Calculated properties

| crystal | system | method | remark | transient electron drift velocity averaged over the initial 50 nm at 100 kV/cm [10⁷ cm/s] | electron mobility parallel to the electric field (Monte Carlo) [cm²/(V s)] |
|---|---|---|---|---|---|
| kesterite-type Ag2ZnGeS4 | bands: hse06, direction: fastest, kelvin: 300, field: 100, length: 50, height: 0.28 | ensemble Monte Carlo (on r2SCAN's valleys corrected by HSE06, with an input set by hand) | with an input chosen by hand | 1.30 | 590 |